| Compound | Symmetry | Case | Theory | Remark | Result |
|---|---|---|---|---|---|
| hexagonal Zr$_{3}$Ti$_{3}$Sn$_{2}$P | P$\bar{6}$2m, #189 | - | PET-OMat-S (machine-learned potential) | - | lowest q = 0 optical phonon frequency ν$_{opt}$ (minus sign if imaginary) 113.5 cm-1 |
| monoclinic SbAlTe$_{3}$(010) slab | P2$_{1}$/m, #11 | 8.1-Å-thick slab | PBEsol | - | E$_{vac}$ − E$_{CBM}$ 4.20 eV |
| Y2Pt3Zn5 | Cmc21 | - | r2SCAN | - | N_4d(E$_{F}$) of Y in states/(eV·Y atom) 0.77; N_5d(E$_{F}$) of Pt in states/(eV·Pt atom) 0.15; N_3d(E$_{F}$) of Zn in states/(eV·Zn atom) 0.007 |
| P6$_{3}$/mmc TaS$_{2}$(0001)/Cmcm BaPdS$_{2}$(010) Schottky contact | - | - | r2SCAN+rVV10 with HSE06 band edges | this method failed a lab check: a barrier's change between two metals on one substrate | n-SBH 0.598 eV; p-SBH 0.604 eV |